Computed values

According to TASK, Mg2V2O7 (P-1) has a calculated electronic band gap of 3.72 eV. According to HSE06, Fr₃P₂Cl₉ (P3̄m1, trigonal) has a calculated electronic band gap of 2.86 eV. At the MS-PBEl level, C₂N₂S₃ (Pnma, orthorhombic) (cell parameters taken from C₂N₂Se₃) shows a calculated electronic band gap of 3.11 eV. According to HSE06, Au₂SiO₃ (P2₁2₁2₁, orthorhombic) has a calculated electronic band gap of 1.73 eV. According to rev-vdW-DF2, BaPdZn2Ge (Imm2) (at 2 GPa) has a calculated electronic band gap of 0.00 eV. At the HSE06 level, Ir₂LaCa (Fm3̄m, cubic) shows a calculated electronic band gap of 0.00 eV. At the HSE06 level, Cd₂OS (I4̄2d, tetragonal) shows a calculated electronic band gap of 1.32 eV. At the HSE06 level, ReTlOBr₄ (C2/m, monoclinic) shows a calculated electronic band gap of 0.00 eV. According to HSE06, ULiCsF₈ (I4̄, tetragonal) has a calculated electronic band gap of 4.51 eV. According to DD-RSH-CAM with spin-orbit coupling, wurtzite MgTe (P63mc) has a calculated electronic band gap of 3.73 eV. In the lab, it shows a band gap of 3.49 eV (β, wurtzite, direct). According to revPBE0, hexagonal barium bromide has a calculated electronic band gap of 5.81 eV. At the r2SCAN level, Pd₈Pt₃Mg₂(010) (P1̄, triclinic) (11.8 Å thick film) shows a calculated electronic band gap of 0.00 eV. At the HSE06 level, In₂GeTe (P4̄m2, tetragonal) shows a calculated electronic band gap of 0.50 eV. At the HSE06 level, the (112̄0) face of tantalum hemicarbide (Ta₂C) (P3̄1m, trigonal) (10.7 Å thick film) shows a calculated electronic band gap of 0.00 eV. In the lab, bulk Ta2C (hexagonal L'3 type, P63/mmc) shows a band gap of 0 eV (a metal, no gap). At the PBEsol level, L12 scandium trialuminide (Pm3̄m, cubic) shows a calculated electronic band gap of 0.00 eV. According to HSE06, SnCd₂GeP₄ (I4̄, tetragonal) has a calculated electronic band gap of 1.47 eV. According to r2SCAN, KPrSe₂O₈ (P2₁/c, monoclinic) (remark: 4f levels left out) has a calculated electronic band gap of 4.56 eV. At the HSE06 level, MgAg₂SiO₄ (I4̄, tetragonal) shows a calculated electronic band gap of 2.37 eV. According to HSE06, C₂₀H₁₆Cl₂O₄ (P1̄, triclinic) has a calculated electronic band gap of 3.13 eV. At the WC level, CaBaSe₂ (P6₃/mmc, hexagonal) shows a calculated electronic band gap of 1.71 eV. At the HSE06 level, Sr2B2S5 (P1) shows a calculated electronic band gap of 3.65 eV. According to HSE06, a randomly mixed alloy of In₀.₇₅₆Ga₀.₂₄₄As (F4̄3m, cubic) has a calculated electronic band gap of 0.59 eV. At the HSE06 level, Pr₂CeCs₂Se₆ (C2/m, monoclinic) (remark: 4f levels left out) shows a calculated electronic band gap of 2.14 eV. At the HSE06 level, Eu₂CoS₂O₁₄Te₂ (P1̄, triclinic) shows a calculated electronic band gap of 1.21 eV.